Calculated properties

DFT-r2SCAN gives Sc4C2SbS (P-6m2) an optical absorption per unit volume of a small spherical particle in water between 400 and 700 nm of 18 μm²/μm³ and an optical absorption per unit volume of a small spherical particle in water between 700 and 1350 nm of 6.9 μm²/μm³. DFT-r2SCAN predicts that V2FeRuAs2 (Pm) has an electron effective mass m* of 0.56 m₀. DFT-r2SCAN predicts that LiBa2CoH6 (P-3m1) has an electron effective mass m* of 1.00 m₀. r2SCAN+U+rVV10 predicts that Co(H2PO2)Cl·H2O (Pbca) has a calculated VBM–CBM gap of 3.7 eV. DFT-HSE06 predicts that Pb substituting for In in MgPd3In3 (R-3m) (1 in 12) has an electronic density of states near the Fermi level (within about 0.4 eV) of 0.339 states/eV per atom. HSE06+D3 gives an ultrathin sheet of WSTe (R3m) (2 monolayers) an energy of cleavage of 0.4 J m⁻². r2SCAN+SOC gives SrNi4P6 (C2/c) a spin-orbit-induced spin splitting in the valence band of 0.00 meV, a VB spin-splitting coefficient α of 0.00 eV Å, a conduction-band spin splitting Δc of 0.00 meV and a SOC-induced spin-splitting parameter α (conduction band) of 0.00 eV Å. DFT-r2SCAN gives MgTi4Zn5 (P4/mmm) a volume scaling exponent of the magnetic moment of 0.79 and a bulk modulus B of 101 GPa.